compound	symmetry	system	theory	remark	m_e* [mₑ]
CCl₃F₃Si	#12	-	rVV10	-	1.98
SrMg₂SbBi	#156	-	TM	-	0.30
Zn₄S₂SeTe	#156	-1% uniaxial strain along [0001]	r2SCAN meta-GGA	-	0.17
Pb2OF2	P42/nmc	-	r2SCAN meta-GGA	-	0.55
In₂GaPAs₂	#6	-	r2SCAN meta-GGA	doubtful: the gap is so narrow that the bands may be inverted	0.03
AlBNP	#12	-	mBJ	-	0.65
Zn₄SSe₂Te	#160	-	r²SCAN+D3(BJ)	-	0.14
LiGe₂N₃	#36	-	r2SCAN meta-GGA	-	0.32
Rb2CdVCl6	Fm-3m	-	r²SCAN+U+rVV10	-	0.71
RbLaHgS₃	#63	-	r²SCAN+rVV10	-	0.36
Ba₂AgGaS₄	#14	-	r²SCAN+rVV10	-	0.52
AgBSe₂	#33	-	r2SCAN meta-GGA	-	0.18
NaNbTe₂	#187	-	HSE06 hybrid DFT	-	0.43
KLuTe2	P63/mmc	-	r²SCAN+rVV10	-	0.47
La₂GeAt₂	#166	-	r²SCAN+rVV10	-	0.47
C₁₀H₁₀O₃	#2	-	r²SCAN+rVV10	-	3.90
AgH4C2N3S2	P21/c	-	rVV10	-	1.80
In₂Sb₂TeS₃Se₂	#6	-	r²SCAN+D3(BJ)	-	0.23
BiN₂F₅	#71	-	r²SCAN+rVV10	-	1.60
SrTi₄N₆	#63	-	r2SCAN meta-GGA	-	1.40
MgZn₃Se₄	#25	-	PBEsol+U	-	0.13
C₅H₇N₃O₄	#2	-	r²SCAN+rVV10	-	9.90
MgSc2Se2S2	C2	-	mTASK	doubtful	1.54
K₂Cu₂HgBr₆	#12	-	r²SCAN+rVV10	-	0.42
Fr₃Pu₂Cl₈	#2	-	r²SCAN+rVV10	-	13.00
Be₂SnGeP₂As₂	#5	-	HSE03	-	0.33
SrScAgS₃	#63	-	HSE06 hybrid DFT	-	0.73
Rb₂LiTiCl₆	#12	-	r²SCAN+U+rVV10	-	9.00
SrCu₂O₃	#65	-	r2SCAN meta-GGA	-	3.00
Pb₂SnS₃	#38	-1.5% uniaxial strain along [001]	r²SCAN+rVV10	-	0.25
CH₇P₇Se₄	#7	-	HSE06+D3(BJ)	-	1.71
C₁₆H₁₀N₄O₈Zn₂	#14	-	r²SCAN+rVV10	-	11.00